First-principles data

1. Fe5GeB2 (space group I4/mcm, tetragonal): DFT (PBEsol) mean spin polarisation of a current that phonons alone scatter 50 %, largest spin polarisation along any direction of a current that phonons alone scatter 53 %, size of the mean spin polarisation of a current that phonons alone scatter 50 %, phonon-limited resistivity at 300 K along the best direction 53.21 μΩ cm